Calculated properties

Calculations on tetragonal Ga2SbP in P-4m2 with DFT (PBE) yield a cell volume of 101.5 Å³ and a number of formula units Z of 1. Calculations on tetragonal W5Se2 in I4/mmm with r2SCAN+D3(BJ) yield a cell volume (14 atoms) of 241.4 Å³. Calculations on MnGe2O6 in Pnnm with r2SCAN meta-GGA yield a cell volume of 167.2 Å³ and a number of formula units Z of 2. Calculations on monoclinic ZrSi5C5Sn in Cm with PET-OMat-S (machine-learned potential) yield a cell volume of 329.0 Å³ and a number of formula units Z of 2. Calculations on monoclinic Ag2MgSiS2Se2 in C2 with MS0 yield a cell volume (16 atoms) of 372.6 Å³ and a volume per atom of 23.29 Å³. With r2SCAN meta-GGA, we obtain for Na3Ag3As2 in R-3m a cell volume (hexagonal axes) of 555.2 Å³, a number of atoms in the cell of 24 and a volume per atom of 23.13 Å³. With r2SCAN meta-GGA, we obtain for Ni3Sn-type InTi3 a cell volume (Z = 2) of 143.8 Å³. With r2SCAN meta-GGA, we obtain for tetragonal Fe5SiB2 in I4/mcm a cell volume (32 atoms) of 315.8 Å³ and a volume per atom of 9.870 Å³. With PET-OMat-S (machine-learned potential), we obtain for rhombohedral BiCsTe2 in R3m a cell volume (hexagonal axes, 12 atoms) of 506.7 Å³. Calculations on orthorhombic GaMnSi in Cmmm with r2SCAN meta-GGA yield a cell volume of 171.2 Å³ and a number of atoms in the cell of 12. With rev-vdW-DF2, we obtain for ScGe2BiSe5 in R3m a cell volume (hexagonal axes) of 684.7 Å³, a number of formula units Z of 3 and a volume per atom of 25.36 Å³. Calculations on trigonal BiPbAgRb2Te4 in P3m1 with r2SCAN+rVV10 yield a cell volume (9 atoms) of 326.0 Å³. Calculations on rhombohedral Ru2Ba6N6O in R-3 with HSE06 hybrid DFT (remark: doubtful: the cells may be in different spin or electronic states, so their differences needn't come from the stated change) yield a cell volume (hexagonal axes) of 962.5 Å³ and a number of formula units Z of 3. Calculations on triclinic WSnZnSe5 in P-1 with r2SCAN+rVV10 yield a cell volume (Z = 8) of 1524 Å³. Calculations on monoclinic TaLuO4 in P2_1 with MACE-MPA-0 (machine-learned potential) yield a cell volume (12 atoms) of 142.0 Å³. Calculations on trigonal MoZrS3Te in P3m1 with DFT-LDA yield a cell volume of 120.2 Å³ and a number of formula units Z of 1. With r2SCAN meta-GGA, we obtain for cubic TaAg3Se4 in P-43m a cell volume (Z = 1) of 241.5 Å³. Calculations on rhombohedral InGeO in R-3m with r2SCAN meta-GGA yield a cell volume (hexagonal axes) of 299.5 Å³ and a number of formula units Z of 6. With r2SCAN meta-GGA, we obtain for TiNbIr3 in I4mm a cell volume of 152.0 Å³, a number of atoms in the cell of 10 and a volume per atom of 15.20 Å³. With SevenNet-0 (machine-learned potential), we obtain for orthorhombic Sc2La2O4SeS in Amm2 a cell volume of 357.9 Å³ and a number of atoms in the cell of 20. Calculations on Cu2Zr2Te5 in P-3m1 with r2SCAN meta-GGA yield a cell volume (Z = 2) of 513.0 Å³ and a volume per atom of 28.50 Å³. Calculations on monoclinic ordered Ga0.5In0.5N in Pm with PET-OMat-S (machine-learned potential) yield a cell volume (12 atoms) of 140.1 Å³ and a volume per atom of 11.68 Å³. With DFT (PBEsol), we obtain for trigonal Cd2ZnBa3 in P-3m1 a cell volume (Z = 1) of 207.2 Å³. Calculations on triclinic ordered Sn0.5Si0.25Ge0.25SSe in P1 with rev-vdW-DF2 yield a cell volume of 272.3 Å³ and a number of atoms in the cell of 12. Calculations on orthorhombic TaNa2As2 in Ibam with DFT (PBEsol) yield a cell volume (20 atoms) of 506.2 Å³. With HSE06 hybrid DFT, we obtain for Ti6ZnSn2 in P-62m a cell volume (Z = 1) of 160.9 Å³. Calculations on orthorhombic In2Pd8P in Immm with r2SCAN meta-GGA yield a cell volume (22 atoms) of 349.1 Å³. With r2SCAN meta-GGA, we obtain for rhombohedral NaGeCl3 in R3c a cell volume (hexagonal axes, Z = 6) of 895.0 Å³ and a volume per atom of 29.83 Å³. With DFT (PBEsol), we obtain for tetragonal MnK2Br4 in I4/mmm (remark: not the ground state) a cell volume (Z = 2) of 445.4 Å³ and a volume per atom of 31.81 Å³. With HSE06 hybrid DFT, we obtain for zinc-blende ZnO a cell volume (Z = 4) of 95.44 Å³. Calculations on tetragonal RhIrMo2 in I4/mmm with DFT (PBEsol) yield a cell volume (8 atoms) of 115.2 Å³ and a volume per atom of 14.39 Å³. Calculations on monoclinic CdZrAs2O8 in C2/m with r2SCAN+rVV10 yield a cell volume (Z = 2) of 327.8 Å³ and a volume per atom of 13.66 Å³.